First-principles data

| formula | space group | method | result |
|---|---|---|---|
| cadmium aluminate | Pnma | DFT-r2SCAN | unit cell volume 263.2 Å³; number of formula units Z 4 |
| Bi2ClIS2 | Pmm2 | r2SCAN+rVV10 | unit cell volume 188.1 Å³; number of atoms in the cell 6; volume per atom 31.35 Å³ |
| As4HgMgPb2 | I-4 | MACE-MPA-0+D3(BJ) (machine-learned potential) | unit cell volume 467.4 Å³; number of atoms in the cell 16 |
| Cu2Rb2S4Zr | C2/m | SevenNet-l3i5 (machine-learned potential) | unit cell volume 401.9 Å³; number of atoms in the cell 18; volume per atom 22.33 Å³ |
| C26H22Br2N2O2 | P-1 | r2SCAN+rVV10 | unit cell volume 533.5 Å³; number of formula units Z 1 |
| Ba2O6SrTe | C2/m | DFT-r2SCAN | unit cell volume (Z = 2) 318.2 Å³; volume per atom 15.91 Å³ |
| lithium metavanadate | Ama2 | r2SCAN+rVV10 | unit cell volume (Z = 4) 257.0 Å³; volume per atom 12.85 Å³ |
| GeIn2SiSr | P3m1 | DFT-r2SCAN | unit cell volume (Z = 1) 131.9 Å³ |
| Be2SnTe5Zn2 | Imm2 | PET-OMat-S+D3(BJ) (machine-learned potential) | unit cell volume (Z = 2) 550.7 Å³; volume per atom 27.53 Å³ |
| TiNiGa | P-62m | DFT-PBEsol | unit cell volume 121.0 Å³; number of formula units Z 3 |
| CoHf3SSeTi3 | P-6 | DFT-PBEsol | unit cell volume 143.2 Å³; number of formula units Z 1 |
| RuIr2NiAl4 | Pmmm | DFT-PBEsol | unit cell volume (8 atoms) 103.4 Å³ |
| GaLi2Pt | F-43m | DFT (LDA) | unit cell volume (16 atoms) 209.5 Å³ |
| CaMgHg2 | Fm-3m | DFT-r2SCAN | unit cell volume (16 atoms) 373.8 Å³ |
| sodium nitrite | C2/c | DFT-r2SCAN | unit cell volume 207.0 Å³; number of atoms in the cell 16 |
| MgCu2-type Al2La | - | PET-OMAD-S (machine-learned potential) | unit cell volume 517.2 Å³; number of atoms in the cell 24 |
| NiP2 | Pbca | DFT-r2SCAN | unit cell volume 490.3 Å³; number of formula units Z 12; volume per atom 13.62 Å³ |
| GaLi3 | Fm-3m | DFT-PBE | unit cell volume (16 atoms) 262.1 Å³ |
| O4Sn3Zn | P-1 | LDA+U | unit cell volume 262.1 Å³; number of atoms in the cell 16; volume per atom 16.38 Å³ |
| CsCl-type MnV | - | r2SCAN-L | unit cell volume (Z = 1) 23.55 Å³ |
| Nb8RuIr3Co12 | R-3m | SevenNet-l3i5 (machine-learned potential) | unit cell volume (hexagonal axes, Z = 3) 982.9 Å³ |
| AlAu2Mg6 | Immm | DFT-r2SCAN | unit cell volume 742.7 Å³; number of formula units Z 4 |
| zirconium digermanide | P6222 | DFT-r2SCAN | unit cell volume 162.9 Å³; number of atoms in the cell 9 |
| Hf4W | I4/m | DFT-r2SCAN | unit cell volume (10 atoms) 209.4 Å³; volume per atom 20.94 Å³ |
| Ag2MgSn | P4/mmm | WC | unit cell volume (4 atoms) 76.78 Å³ |
| AuCNO | Cmcm | rVV10 | unit cell volume 254.0 Å³; number of atoms in the cell 16; volume per atom 15.88 Å³ |
| BaCaO6Ti2 | P4/mmm | MACE-MPA-0 (machine-learned potential) | unit cell volume 124.2 Å³; number of formula units Z 1 |
| Ni2O6TaY | R3 | DFT-r2SCAN | unit cell volume (hexagonal axes) 341.5 Å³; number of formula units Z 3 |
| MnFePtPd | Pmmm | SevenNet-l3i5 (machine-learned potential) | unit cell volume (4 atoms) 58.00 Å³ |
| KN5Re2 | R-3m | r2SCAN+rVV10 | unit cell volume (hexagonal axes) 475.2 Å³; number of atoms in the cell 24 |
| AsIn5NP3 | Imm2 | PET-OMAD-S (machine-learned potential) | unit cell volume 471.6 Å³; number of atoms in the cell 20; volume per atom 23.58 Å³ |
| calcite-type magnesium carbonate | - | DFT-PBEsol | unit cell volume (hexagonal axes, Z = 6) 279.7 Å³ |